- Ba₂CuIn [Fm3̄m, no. 225]: DFT-r2SCAN volume of the conventional unit cell 563.4 Å³, number of formula units Z 4
- Cu2Sn3 [P63/mmc]: BEEF-vdW volume of the unit cell (Z = 2) 221.4 Å³, volume per atom 22.14 Å³
- yttrium metaborate [R3, no. 146]: DFT-HSE06 unit-cell volume (hexagonal axes, 30 atoms) 241.8 Å³
- defect chalcopyrite CdGa2S4 [I-4]: OFR2 unit cell volume (Z = 2) 312.1 Å³
- Ga₂AsP [Cmmm, no. 65]: DFT-r2SCAN unit cell volume 362.3 Å³, number of formula units Z 4
- MoWN₂ [P6̄m2, no. 187]: PET-OMat-S (machine-learned potential) volume of the conventional unit cell 41.09 Å³, number of formula units Z 1
- Ta₁₀VMo [C2/m, no. 12]: PET-OMat-S (machine-learned potential) unit-cell volume (24 atoms) 424.4 Å³
- AlSi7C8 [F-43m]: DFT-r2SCAN unit cell volume (Z = 4) 675.2 Å³